Compound	Symmetry	Method	Result
RuRh3Zn2	P4/mmm	r2SCAN	unscreened Drude plasma frequency ħω_p 5.52 eV; smallest principal value of unscreened ħω_p 3.94 eV; energy of the lowest plasmon mode 22.72 eV; quasi-static Q_LSPR (−ε_1/ε_2) at 633 nm 0.45; solar absorptivity of the opaque material 27 %; visible light transmission (VLT) through a 10 nm film 13 %
Rh2FeAl	Fm-3m	r2SCAN	unscreened Drude plasma frequency ħω_p 4.47 eV; energy of the lowest plasmon mode 19.03 eV; solar absorptivity of the opaque material 47 %; visible light transmission (VLT) through a 10 nm film 16 %; mean imaginary part of the interband dielectric function from 800 to 2500 nm 15
rhombohedral CoLa	No. 166	r2SCAN+rVV10	unscreened Drude plasma frequency ħω_p 2.80 eV; smallest principal value of unscreened ħω_p 1.65 eV; energy of the lowest plasmon mode 10.67 eV; solar absorptivity of the opaque material 44 %; visible light transmission (VLT) through a 10 nm film 20 %; spectral width of the hyperbolic regime 0.00 eV
Mg2Pd8In	C2/m	r2SCAN	unscreened Drude plasma frequency ħω_p 4.41 eV; smallest principal value of unscreened ħω_p 3.53 eV; quasi-static Q_LSPR (−ε_1/ε_2) at 633 nm 0.40; solar absorptivity of the opaque material 36 %; visible light transmission (VLT) through a 10 nm film 26 %; spectral width of the hyperbolic regime 0.00 eV
rhombohedral Au15Ba2In2	No. 166	r2SCAN	unscreened Drude plasma frequency ħω_p 4.11 eV; smallest principal value of unscreened ħω_p 3.57 eV; quasi-static Q_LSPR (−ε_1/ε_2) at 633 nm 0.84; solar absorptivity of the opaque material 32 %; visible light transmission (VLT) through a 10 nm film 38 %; spectral width of the hyperbolic regime 0.00 eV
hexagonal CrNi6Rh	No. 187	r2SCAN	unscreened Drude plasma frequency ħω_p 3.67 eV; smallest principal value of unscreened ħω_p 2.97 eV; quasi-static Q_LSPR (−ε_1/ε_2) at 633 nm 0.45; solar absorptivity of the opaque material 31 %; visible light transmission (VLT) through a 10 nm film 19 %; spectral width of the hyperbolic regime 0.00 eV
Sr2IrZn6	P-3m1	r2SCAN	unscreened Drude plasma frequency ħω_p 4.26 eV; smallest principal value of unscreened ħω_p 4.16 eV; energy of the lowest plasmon mode 11.42 eV; quasi-static Q_LSPR (−ε_1/ε_2) at 633 nm 0.39; solar absorptivity of the opaque material 33 %; visible light transmission (VLT) through a 10 nm film 27 %
tetragonal Hf2NbOZr	No. 123	r2SCAN	unscreened Drude plasma frequency ħω_p 4.62 eV; smallest principal value of unscreened ħω_p 4.53 eV; energy of the lowest plasmon mode 9.43 eV; quasi-static Q_LSPR (−ε_1/ε_2) at 633 nm 0.13; solar absorptivity of the opaque material 39 %; visible light transmission (VLT) through a 10 nm film 23 %
orthorhombic FeIrRuTa	No. 47	r2SCAN	unscreened Drude plasma frequency ħω_p 4.38 eV; smallest principal value of unscreened ħω_p 4.07 eV; energy of the lowest plasmon mode 14.83 eV; solar absorptivity of the opaque material 41 %; visible light transmission (VLT) through a 10 nm film 14 %; spectral width of the hyperbolic regime 0.00 eV
Sr3Pd2P3	Cmcm	r2SCAN	unscreened Drude plasma frequency ħω_p 2.45 eV; smallest principal value of unscreened ħω_p 1.07 eV; energy of the lowest plasmon mode 14.19 eV; solar absorptivity of the opaque material 64 %; visible light transmission (VLT) through a 10 nm film 43 %; spectral width of the hyperbolic regime 0.67 eV
Cu5Si2S7	Cc	r2SCAN	unscreened Drude plasma frequency ħω_p 1.30 eV; smallest principal value of unscreened ħω_p 1.06 eV; solar absorptivity of the opaque material 78 %; visible light transmission (VLT) through a 10 nm film 85 %; mean imaginary part of the interband dielectric function from 800 to 2500 nm 3.0
monoclinic Ag6F5	No. 12	r2SCAN	unscreened Drude plasma frequency ħω_p 2.41 eV; smallest principal value of unscreened ħω_p 1.82 eV; energy of the lowest plasmon mode 1.04 eV; interband absorption onset energy 1.15 eV; width Δ(ħω) of the transparency band above the plasmon 0.12 eV; solar absorptivity of the opaque material 76 %